Computed values

## UCoSb2 (P4/nmm)
PBEsol results
remark: not the ground state
density of states within about 0.2 eV of the Fermi level: 2.028 states/eV per atom
spin polarisation near the Fermi level: 52.36 %
shear modulus (Hill average): 41.81 GPa
Young's modulus (Hill average): 110.8 GPa
elastic constant C11: 177.9 GPa
elastic constant C12: 107.8 GPa

## Y2Mo2C3 (No. 12)
PBEsol results
density of states within about 0.2 eV of the Fermi level: 0.300 states/eV per atom

## MnSbTe (No. 156), freestanding sheet, layer count 3
r2SCAN+rVV10 results
density of states within about 0.2 eV of the Fermi level: 0.463 states/eV per atom
spin polarisation near the Fermi level: -0.87 %
largest spin moment on one atom: 3.445 μB

## Nb4Ir3Pt (P2/m)
SG4 results
density of states within about 0.2 eV of the Fermi level: 0.792 states/eV per atom